When orthorhombic Y$_2$RhIrSi$_2$ (#26) is calculated with HSE, the calculated band gap is 0.00 eV.

When monoclinic AlPO$_4$ (#4) is calculated with r²SCAN, the strongest infrared line is 1107 cm-1, the strongest infrared line's intensity is 1046 km/mol, the total infrared intensity is 4523 km/mol and the highest polar longitudinal frequency is 1282 cm-1.

When Ca2GaRhO5 (Cmc21) is calculated with r²SCAN, the formation energy is -2.30 eV per atom.

We ran r²SCAN on orthorhombic BaRh$_2$Ge$_4$S$_6$ (#61) and found that its energy above hull is 13 meV/atom, its cohesive energy is 4.43 eV/atom and its density is 5.27 g/cm³. When BaRh2Ge4S6 (orthorhombic) is measured, the density is 5.36 g/cm³ (calculated from X-ray cell).

We ran r²SCAN on Rb3CePa2O9 (P-3m1) and found that its states at Fermi level with spin-orbit coupling is 0.28 per eV per atom.

When tetragonal TiRh$_5$Al$_4$ (#123) is calculated with r²SCAN, the elastic constant (C11) is 383 GPa, the elastic constant (C12) is 104 GPa, the elastic constant (C13) is 160 GPa, the elastic constant (C33) is 302 GPa, the elastic constant (C44) is 104 GPa and the elastic constant (C66) is 104 GPa.

We ran LC-ωPBE on tetragonal NaLiHgTe$_2$ (#119) and found that its volume is 28.4 Å³ per atom.

When migration of the C interstitial in monoclinic HfO$_2$ (doubly negative) is calculated with RPA+ on HSE06's orbitals (remark: this method missed its lab check), the migration barrier (within the (1 0 0) plane) is 2.06 eV.

We ran r2SCAN+rVV10 on Zr3Tc2In (P-3m1) and found that its magnetic moment is 0.00 μB per atom.

We ran r²SCAN on CrAs3 (Im-3) and found that its magnetisation is 0.43 T and its spin polarisation at Fermi level is -86 %.

When the (10-1) surface of Y4NiS3 (P2/c) (no spin) is calculated with r²SCAN, the surface energy is 0.84 J/m².

We ran r²SCAN on rhombohedral Sc$_4$Cu$_3$ (#166) (on the lattice of Sc4Ir3) and found that its mean distance to the nearest neighbour is 2.749 Å and its mean distance from the Cu site to its 8 nearest neighbours is 2.779 Å.